MoNiSi in Imma was studied in r²SCAN, where its unit-cell volume equals 145.8 Å³ and its number of formula units Z equals 4.
TiMoRh3Co3 in P4mm was studied in PET-OMat-S (machine-learned potential), where its unit-cell volume (Z = 1) equals 103.5 Å³.
NiTeSe in P3m1 was studied in r²SCAN+SOC, where its unit-cell volume equals 62.46 Å³, its number of formula units Z equals 1 and its volume per atom equals 20.82 Å³.
Within PBE+D3(BJ), PtSe2Te2W in P3m1 is found to have a unit-cell volume of 134.4 Å³ and a number of formula units Z of 1.
Within HSE, pyrochlore In2O7Pt2 is found to have a unit-cell volume (88 atoms) of 985.6 Å³.
La2Ni2Te in R-3m was studied in r²SCAN, where its unit-cell volume (hexagonal axes) equals 376.5 Å³ and its number of formula units Z equals 3.
Within r²SCAN+rVV10, C13H12N2O in P-1 is found to have a unit-cell volume of 494.5 Å³, a number of atoms in the cell of 56 and a volume per atom of 8.830 Å³.
CClFY2 in P321 was studied in r²SCAN+rVV10, where its unit-cell volume equals 1339 Å³, its number of atoms in the cell equals 70 and its volume per atom equals 19.13 Å³.
Within PET-OMAD-S (machine-learned potential), NiCu2Zn in P4/mmm is found to have a unit-cell volume (4 atoms) of 45.61 Å³.
Within HSE, Al2C3Sc2 in R-3m is found to have a unit-cell volume (hexagonal axes) of 251.6 Å³ and a number of formula units Z of 3.
rock-salt cadmium selenide was studied in GGA-PBE, where its unit-cell volume equals 189.4 Å³ and its number of atoms in the cell equals 8.
wurtzite aluminum antimonide was studied in MACE-MPA-0+D3(BJ) (machine-learned potential), where its unit-cell volume (Z = 2) equals 115.7 Å³.
AlIn2N3 in P-3m1 was studied in r²SCAN, where its unit-cell volume equals 67.10 Å³, its number of formula units Z equals 1 and its volume per atom equals 11.18 Å³.
iron(II) oxide in I-4m2 was studied in LDA, where its unit-cell volume (Z = 2) equals 40.79 Å³.
Bi2NPPb4 in Amm2 was studied in GGA-PBE, where its unit-cell volume (16 atoms) equals 443.2 Å³.
Within GGA-PBEsol, CeP12Ru4 in Im-3 is found to have a unit-cell volume (Z = 2) of 513.4 Å³.
Ba3GaO in Pm-3m was studied in WC, where its unit-cell volume (Z = 1) equals 154.8 Å³ and its volume per atom equals 30.96 Å³.
C6Nb in R-3m was studied in r²SCAN, where its unit-cell volume (hexagonal axes, 21 atoms) equals 167.6 Å³ and its volume per atom equals 7.980 Å³.
Al6Cu6Tb in Immm was studied in r²SCAN, where its unit-cell volume equals 371.0 Å³ and its number of atoms in the cell equals 26.
In2PdZr in Cmcm was studied in GGA-PBEsol, where its unit-cell volume equals 316.9 Å³ and its number of formula units Z equals 4.
AlMnPt in P63/mmc was studied in GGA-PBEsol, where its unit-cell volume (Z = 2) equals 84.45 Å³.
Within r²SCAN, Y5Mg8Cu5 in Pmma is found to have a unit-cell volume of 777.2 Å³, a number of formula units Z of 2 and a volume per atom of 21.59 Å³.
LiMnTe2 in Pbcn was studied in r²SCAN, where its unit-cell volume (Z = 4) equals 376.3 Å³.
Within r²SCAN+rVV10, MoSe6V2 in P-6m2 is found to have a unit-cell volume of 191.4 Å³, a number of formula units Z of 1 and a volume per atom of 21.26 Å³.
AuSn2 in Pnnm was studied in HISS+SOC, where its unit-cell volume (Z = 2) equals 148.2 Å³ and its volume per atom equals 24.70 Å³.
CrTiZrN3 in P3m1 was studied in MACE-MPA-0 (machine-learned potential), where its unit-cell volume (Z = 1) equals 59.71 Å³.
Within GGA-PBEsol, LiTe4Y3 in I4/mmm is found to have a unit-cell volume (16 atoms) of 442.7 Å³.
Within r²SCAN+rVV10, Hg5Mg3Zr in I4mm is found to have a unit-cell volume (Z = 2) of 367.7 Å³.
AsNi2O6 in P312 was studied in r²SCAN+U, where its unit-cell volume (Z = 1) equals 84.33 Å³.
LaAgSb in I41md was studied in r²SCAN, where its unit-cell volume (Z = 4) equals 332.1 Å³ and its volume per atom equals 27.68 Å³.
Within GGA-PBEsol, Sn2GeSi5 in Cmm2 is found to have a unit-cell volume of 376.8 Å³ and a number of atoms in the cell of 16.
α-Ga4GeO8 in C2/m was studied in GGA-PBEsol, where its unit-cell volume equals 284.7 Å³ and its number of atoms in the cell equals 26.